Simulation summary

Within HISS, tetragonal AgCuHgGeSe4 (I-4, no. 82) ((100) biaxial strain, ε = +0.5%) is found to have a calculated minimum direct band gap of 0.919 eV, an energy relative to the unstrained structure of 0.288 meV per atom and a half-trace of the in-plane stress tensor (compression negative) of 0.361 GPa.
Within HSE06 hybrid DFT, the (0 1 0) surface plane of monoclinic Bi3InS6 (bismuth indium sulfide) (P2_1/m, no. 11) (8.0 Å thin film) is found to have a calculated minimum direct band gap of 2.150 eV.